Computed values

## Nb7Fe6 [R-3m, no. 166], (10-11) surface plane, 4.2 Å thin film
r2SCAN+rVV10 results
workfunction: 4.08 eV

## Zr5SnP2 [I4/mcm]
r²SCAN results
L* (CIELAB colour): 74
color coordinate a*: 1
b* (CIELAB color): 3
C*: 3

## Ba4SbAs2 [I-42d]
r2SCAN+rVV10 results
reflectance at a wavelength of 450 nm: 31 %
reflectance at a wavelength of 550 nm: 34 %
reflectance at a wavelength of 633 nm: 29 %
reflectance at a wavelength of 650 nm: 27 %

## Sc3TiSn2C2 [P3m1]
r²SCAN results
N(E_F) with SOC: 0.40 per eV per atom

## SrAg2Te2 [P-3m1, no. 164]
r2SCAN+rVV10 shifted to the HSE06 gap results
calculated absorption threshold measured from the band-gap energy: 0.09 eV
direct-transition absorption onset at α = 10 × 10⁴ cm⁻¹: 2.76 eV
direct optical absorption coefficient α at λ = 589 nm: 3.2 per μm
photovoltaic efficiency limit of a 0.5 μm film from direct optical transitions: 24.7 %

## CaNi2(P2O7)2 [P1, no. 1]
r2SCAN+U results
calculated electronic band gap: 0.40 eV

## La2InAl2 [P4/mbm, no. 127]
r²SCAN results
average volume per atom: 27.3 Å3/atom

## ZnTiF6 [R-3], Ta on Ti's site, in the growth that favours it most
r2SCAN with HSE06 band edges results
remark: further charges may be stable; Its formation energy is below zero at every Fermi level, so either the crystal takes up this defect in bulk, or a competing phase that would limit it isn't listed
formation energy for E_F in the middle of the band gap: -1.98 eV

## ZrTi5C3 [C2/m, no. 12]
r²SCAN results
C46: 6.0 GPa

## C10H8Br2N2Pd [C2/c, no. 15]
r2SCAN+rVV10 results
energy separation between the two highest valence bands: 0.06 eV

## La6CrGe2S14 [P1, no. 1], (0 1 0) surface plane, S termination above S and La, from the bulk band edges
HSE06 results
surface electron affinity (EA): 3.53 eV

## BaSr2Hf2O7 [I4/mmm, no. 139]
r²SCAN results
valence-band hole effective mass within the ab plane: 2.5 m₀
m_h* (∥ c): 1.3 m₀

## Ti2TaSb [Ama2]
r²SCAN results
worst-axis ρ_0λ: 17.8 ×10⁻¹⁶ Ω m²
spin polarization P of the electric current: -11 %

## CaIr2Ge2 [I4/mmm], electrons
r2SCAN with spin–orbit coupling results
remark: The undoped crystal's own electrons and holes change the coefficient by 10 μV/K or more up to 10²¹ per cm³ at 300 K, up to 10²¹ at 600 K and up to 10²¹ at 900 K, and the second set's often at heavier doping and lower temperature too. Those values hang on the overlap, and on giving electrons and holes the same relaxation time
Seebeck coefficient at 900 K and a carrier concentration of 1e+18 cm⁻³: -2 μV K⁻¹
Seebeck coefficient at 900 K and a carrier concentration of 1e+19 cm⁻³: -2 μV K⁻¹
Seebeck coefficient at 900 K and a carrier concentration of 1e+20 cm⁻³: -2 μV K⁻¹
Seebeck coefficient at 900 K and a carrier concentration of 1e+21 cm⁻³: -2 μV K⁻¹

## BaPr2ZnO5 [I4/mcm, no. 140]
r²SCAN results
ratio of bulk to shear moduli (K/G): 1.88
speed of longitudinal sound waves: 5.56 km s⁻¹
shear wave velocity: 3.10 km s⁻¹
average acoustic velocity: 3.45 km s⁻¹
θ_Debye: 416 K
amorphous limit of the lattice thermal conductivity: 1.1 W/m-K

## C12H12CuN2O8 [P-1, no. 2]
r2SCAN+rVV10 results
Cu NQCC (absolute value): 80.4 MHz
Cu NQR frequency ν_NQR (highest line): 40.5 MHz